Within r2SCAN+rVV10, In3AsP2 (#9) (at 300 K) is found to have a phonon frequency at which cumulative κ_lat reaches 50% of the total of 37 cm^-1 and a phonon frequency at which cumulative κ_lat reaches 90% of the total of 74 cm^-1.